Simulation summary

With DFT-r2SCAN, we obtain for Nb4V2Si5 in No. 72 a states at the Fermi level of 0.56 per eV per atom.
Calculations on Hf2Ti3Co2Pd13 in No. 123 with DFT-r2SCAN yield a formation energy of -0.6 eV/atom.
With r2SCAN with HSE06 band edges, we obtain for an Y_i center in LuY3O6 in No. 5 (in the growth limit that most favours this defect) (remark: further charges may be stable) a formation energy with Fermi level at valence band top (charge +3) of -8.18 eV, a formation energy with Fermi level at valence band top (charge +2) of -4.27 eV, a formation energy with Fermi level at valence band top (charge +1) of 0.25 eV, a formation energy with Fermi level at valence band top (charge 0) of 4.68 eV, a formation energy with Fermi level at valence band top (charge -1) of 9.74 eV and a formation energy with Fermi level at valence band top (charge -2) of 14.87 eV.
With r2SCAN with spin–orbit coupling, we obtain for Ni15IrZn4 in No. 123 a spin magnetisation of 0.43 T.
With DFT-PBEsol, we obtain for FeRhIn6 in Pmn21 a bulk modulus of 87 GPa.
With DFT-r2SCAN, we obtain for Ta6CrAl in No. 200 a plasma frequency of 3.40 eV, a rms Fermi velocity of 3.31 ×10⁵ m/s, a resistivity times mean free path of 15.5 ×10⁻¹⁶ Ω m² and a spin polarisation of current of -1 %.
Calculations on forsterite (magnesium orthosilicate) in No. 62 with DFT-r2SCAN yield an energy above hull of 0.0 meV/atom, a cohesive energy of 5.86 eV/atom and a density of 3.23 g/cm³. In experiments on Mg2SiO4 (Pnma), the density is 3.21 g/cm³ (orthorhombic, 298 K).
Calculations on Ag on Zn's site in AgZnVO4 in I-4 (in equilibrium with the phases into which the crystal would decompose) with r2SCAN with HSE06 band edges (remark: further charges may be stable) yield a formation energy with Fermi level at valence band top (charge 0) of 1.17 eV and a formation energy with Fermi level at valence band top (charge -1) of 2.71 eV.